Q: What does DFT-PBEsol give for trigonal TaMoCo [No. 156]?
A: The volume of the unit cell (Z = 1) is 43.84 Å³ and the volume per atom is 14.61 Å³.

Q: What does optB88-vdW give for tetragonal PbTiO3 [P4mm]?
A: The unit cell volume (Z = 1) is 64.53 Å³.

Task: estimate the DFT (r2SCAN) result for Li8CeO6 [R-3].
Answer: conventional cell volume (hexagonal axes, Z = 3) 434.2 Å³

Task: estimate the DFT (r2SCAN) result for tetragonal UTc$_2$Si$_2$ [No. 139].
Answer: unit cell volume 170.2 Å³ and number of atoms in the cell 10

Task: estimate the DFT-PBEsol result for cubic Ta [No. 229].
Answer: conventional cell volume 35.36 Å³ and number of atoms in the cell 2

Task: estimate the hybrid DFT (HSE06) result for Sr2RhAg [P4/mmm].
Answer: unit cell volume (Z = 1) 107.1 Å³

Q: What does DFT-PBEsol give for orthorhombic SrZnHgAl$_2$ [No. 63]?
A: The unit cell volume (Z = 4) is 427.8 Å³.

Q: What does MACE-MPA-0 (machine-learned potential) give for orthorhombic Pb$_3$SnSe$_3$Te [No. 38]?
A: The cell volume V is 495.5 Å³ and the number of atoms in the cell is 16.

Task: estimate the PET-OMAD-S (machine-learned potential) result for orthorhombic SnSi$_3$C$_2$Ge$_2$ [No. 35].
Answer: cell volume V 260.0 Å³ and number of formula units Z 2

Q: What does optB86b-vdW give for orthorhombic NO$_2$Cl [No. 63]?
A: The unit cell volume is 325.3 Å³, the number of formula units Z is 4 and the volume per atom is 20.33 Å³.

Q: What does DFT (r2SCAN) give for monoclinic Ho$_3$Cu$_4$Sn$_4$ [No. 12]?
A: The unit cell volume is 445.1 Å³ and the number of formula units Z is 2.

Q: What does DFT-PBEsol give for tetragonal TaTi$_3$Mo$_2$ [No. 123]?
A: The volume of the conventional unit cell (Z = 1) is 97.09 Å³.